DFT results

At the r2SCAN meta-GGA level, monoclinic K5AuIBr3 in Cm shows a mass density of 3.318 g/cm3, an average nearest-neighbor distance of 3.313 Å, a lattice constant a of 15.82 Å, a b lattice parameter of 4.744 Å, a lattice constant c of 11.64 Å and a β (conventional cell) of 119.5 degrees.

According to r2SCAN meta-GGA, orthorhombic Ni2GaSi3 (nickel gallium silicide) in C2221 has a mass density of 5.79 g/cm3, an E_compound − E_competing phases of 60 meV/atom, a crystal binding energy relative to isolated atoms of 4.67 eV per atom and a DOS at the Fermi level of 0.15 per eV per atom.